According to r²SCAN+U, the (11-20) surface of Co2ScSnO6 (space group R3) (ending in 2 O over O, from the bulk band edges) has a conduction band minimum below the vacuum level of 4.52 eV. According to HSE06, a BaTa2V2O11(10-14) slab (space group R-3m, no. 166) (top layer a half layer of Ta2O6, then V, from the bulk band edges) has a conduction band minimum below the vacuum level of 4.94 eV. At the HSE06 level, the (001) surface of InAlCl4 (space group Pnma) (ending in 2 Cl over In, Al and Cl, from the bulk band edges) shows a conduction band minimum below the vacuum level of 2.19 eV. According to r²SCAN+D4, the (010) surface of Ba2SiO4 (space group P21/m) (11.4 Å film) has a conduction band minimum below the vacuum level of 1.17 eV. At the MS1 level, a sheet of Bi2Te3 shows a conduction band minimum below the vacuum level of 4.24 eV. At the HSE06 level, a PbS(131) slab (space group Cmcm, no. 63) (top layer Pb, then S, from the bulk band edges) shows a conduction band minimum below the vacuum level of 3.46 eV. When PbS (Fm-3m) is measured, the surface electron affinity is 4.6 eV (300 K). According to LDA, a RbPS3(110) slab (space group Immm, no. 71) (slab thickness = 21.4 Å) has a conduction band minimum below the vacuum level of 3.53 eV. At the LDA level, a sheet of NaTaOCl4 shows a conduction band minimum below the vacuum level of 5.28 eV.